According to r2SCAN, MgGe(PO₄)₂ in C2/m has a square root of the per-axis mean-square displacement (MSD) of Mg at 298 K of 0.089 angstrom, a square root of the per-axis mean-square displacement (MSD) of Ge at 298 K of 0.058 angstrom, a square root of the per-axis mean-square displacement (MSD) of P at 298 K of 0.058 angstrom and a square root of the per-axis mean-square displacement (MSD) of O at 298 K of 0.075 angstrom.
At the HSE06 level, Sr3ONF in P21/m shows a calculated band gap of 2.73 eV.
According to HSE06, Heusler FeCo₂Ge (under uniaxial strain of +1.6% in the [111] direction, other dimensions fixed) has a lowest zone-centre optic mode frequency (negative when imaginary) of 188.6 cm^-1.
According to HSE06, C₁₆H₁₀BrNO₂ in P1̄ has a calculated band gap of 3.27 eV.
At the r²SCAN with HSE06 band edges level, a vacant zinc site (VZn) in Sr₂Zn₂O₂SeS in P3m1 (defect on 1c at 2/3, 1/3, 0.26, in the growth limit where it forms most readily) shows a formation energy (charge +4, Fermi level at VBM) of 2.76 eV, a formation energy (charge +3, Fermi level at VBM) of 2.20 eV, a formation energy (charge +2, Fermi level at VBM) of 2.03 eV, a formation energy (charge +1, Fermi level at VBM) of 2.94 eV, a formation energy (charge 0, Fermi level at VBM) of 2.98 eV and a formation energy (charge -1, Fermi level at VBM) of 3.56 eV.
At the r²SCAN+rVV10 level, LaY₂P in R3̄m shows a total magnetic moment per atom of 0.00 Bohr magnetons per atom.
According to r2SCAN, Ba₂SrMg₃ in P4/mmm has a modulus of rigidity of 11.5 GPa, a Young's modulus E of 28.5 GPa, a Poisson's ratio (μ) of 0.23, a ρ of 2.99 g/cm^3, a bulk modulus (K) of 17.9 GPa and a universal anisotropy of 2.0.
According to r2SCAN, CaAu₄In₂Al in R3̄m has an unscreened intraband plasma energy of 6.13 eV, a minimum unscreened ħω_p over polarizations of 4.52 eV, a ħω of the lowest plasmon of 10.91 eV, a −ε_1/ε_2 at 633 nm of 0.53, a solar absorptance of an opaque sample of 26 % and a VLT (10 nm film) of 18 %.
At the r2SCAN level, MgZr₃As₄ in Cmmm shows a CIE L* of 69, a CIE 1976 a* coordinate of 6, a CIELAB b* (+ yellow, − blue) of 7 and a CIELAB chroma C* of 9.
At the HSEsol level, Ir₂Cu₂Pd in C2/m shows a cell volume per atom of 13.1 Å3/atom.
At the r2SCAN level, HfFe₂B₂ in I4/mmm (remark: metallic, and in good metals electrons carry most of the heat) shows a Pugh's ductility index (B/G) of 1.60, a compressional wave velocity of 6.54 km/s, a sound velocity v_T (shear mode) of 3.82 km/s, a mean sound speed of 4.24 km/s, a Debye temperature θ_D of 577 K and a glass limit of κ_lat of 1.7 W/(m K).
According to r²SCAN with the coupling to phonons, ScZrN in P6̄m2 has a Sommerfeld coefficient γ (r2SCAN, SOC-corrected where applicable) of 2.76 mJ/(mol K²).